Task: estimate the r²SCAN result for SrPd4Sn2 [I4/mcm].
Answer: unit cell volume (Z = 4) 565.9 Å³

Task: estimate the GGA-PBE result for L12 Pt3Sn.
Answer: volume of the conventional unit cell (4 atoms) 66.95 Å³

Task: estimate the SevenNet-l3i5 (machine-learned potential) result for Ge3Bi2Se3Te3 [C2/m].
Answer: unit cell volume 638.8 Å³, number of atoms in the cell 22 and volume per atom 29.04 Å³

Q: What does r2SCAN+rVV10 give for Hg5Sn2F12 [P-1]?
A: The unit cell volume is 315.4 Å³, the number of atoms in the cell is 19 and the volume per atom is 16.60 Å³.